Within DFT-r2SCAN, Y2Ni2Ga (Immm) is found to have a total magnetic moment of 0.00 μB/formula unit.